PtGaTaTe$_{5}$ [P$\bar{3}$m1, No. 164] by r2SCAN+rVV10 => volume of the conventional unit cell 1763 Å³, number of atoms in the cell 64